| compound | space group | functional | remark | magnetic moment [μB per formula unit] |
|---|---|---|---|---|
| Zn2HfO4 | No. 95 | r2SCAN | - | 0.00 |
| NbPS | No. 71 | r2SCAN+rVV10 | - | 0.00 |
| K2Be2Si3O9 | No. 14 | r2SCAN | - | 0.00 |
| Mn4Fe3Al | No. 71 | r2SCAN | - | 0.00 |
| beta-MgPd3 | Pm-3m | r2SCAN | - | 0.00 |
| Pt8Si2B | C2/m | r2SCAN | - | 0.00 |
| GeFeH2 | Cmmm | PBEsol | - | 0.00 |
| Mn3Fe2Pt | P3m1 | HSE06 | not the ground state | 18.59 |
| TaRuO4 | Cmmm | AM05 | - | 0.00 |
| ZrOsTe | No. 216 | r2SCAN | - | 0.00 |
| Zr2FeIr2CoAl2 | P-4m2 | r2SCAN | other calculations of this phase find no net moment | 0.99 |
| Eu4As2O | No. 139 | PBEsol+U | - | 28.00 |
| Ag2CrMn3O8 | No. 166 | PBE+U | another spin order may be lower | 13.01 |
| Zr2N | P-3m1 | r2SCAN | the magnetic order is undecided | 0.53 |
| Zr3SiO | No. 63 | r2SCAN | - | 0.00 |
| CaCu5-type YCo5 | - | PBEsol | - | 7.07 |
| Sn3VS7Te | No. 156 | r2SCAN+D3(BJ) | another spin order may be lower | 1.20 |
| Ba2Be2HfO6 | Immm | r2SCAN | - | 0.00 |
| chalcopyrite NaPN2 | No. 122 | r2SCAN+rVV10 | - | 0.00 |
| BaLa2ZnSe5 | P21/c | r2SCAN+rVV10 | - | 0.00 |
| V3GeO8 | No. 71 | r2SCAN | another spin order may be lower | 3.0 |
| Pd4Ag3 | Immm | revTPSS | - | 0.00 |
| HfTi3 | P63/mmc | r2SCAN | - | 0.00 |
| ZnGa14GeN16 | No. 115 | r2SCANh | - | 0.00 |